First-principles data

[r2SCAN] FeTi₂ [Cmcm]: formation energy = -0.1 eV/atom
[r²SCAN+rVV10] In₃NaRb₂Br₆ [C2/m]: formation energy = -1.3 eV/atom
[OFR2] Al₃BP₃Sb [Amm2]: formation energy = -0.4 eV/atom
[r2SCAN] MgHfIrPt [F-43m]: formation energy = -0.9 eV/atom
[r²SCAN+rVV10] La₈GeAs₃Te₄ [R3̄m]: formation energy = -1.8 eV/atom
[r²SCAN+rVV10] C₁₀H₁₅NO [P2₁]: formation energy = -0.1 eV/atom
[r²SCAN+D3(BJ)] Cu₂HPS₄ [P1] (remark: doubtful: it includes the strain energy of another functional's geometry): formation energy = -0.3 eV/atom
[MACE-MPA-0 (machine-learned potential)] PdTiSi [P6̄2m]: formation energy = -0.8 eV/atom
[r2SCAN] Zn₈Ni₄Ca [I4/mmm]: formation energy = -0.3 eV/atom
[r2SCAN] Li2AuTl [F-43m]: formation energy = -0.4 eV/atom
[PBEsol] GaLiY [C2/m]: formation energy = -0.4 eV/atom
[LDA] Mg4PbSe5 [Imm2] (remark: doubtful: it includes the strain energy of another functional's geometry): formation energy = -1.0 eV/atom
[r2SCAN] ZnK₄Si₂O₇ [P1̄]: formation energy = -2.4 eV/atom
[r2SCAN] Pb4ScTa3O13 [R3m]: formation energy = -2.6 eV/atom
[r2SCAN] Al₃AuSr₂ [Fmmm]: formation energy = -0.4 eV/atom
[r2SCAN] Pd₂SrGeSi [I4mm]: formation energy = -0.7 eV/atom
[r²SCAN+rVV10] Al₂Sr₅Sb₆ [Pnma]: formation energy = -1.0 eV/atom
[MS0] ordered Ta₀.₅Nb₀.₅N [Cmc2₁]: formation energy = -1.2 eV/atom
[LAK] ZnMg₅ [P6̄m2]: formation energy = 0.0 eV/atom
[SCAN] AuAgYMg [I4/mmm]: formation energy = -0.7 eV/atom
[LAK] BiVO₈Se₂ [P2₁/c]: formation energy = -1.5 eV/atom
[r2SCAN] Co₄RhRu [C2/m] (remark: doubtful: it includes the strain energy of another functional's geometry): formation energy = 0.4 eV/atom
[rVV10] Be₃Mg₂S₂Se₃ [R3m] (remark: doubtful: it includes the strain energy of another functional's geometry): formation energy = -1.0 eV/atom
[r2SCAN] Pd₈FeV₂ [C2/m]: formation energy = -0.2 eV/atom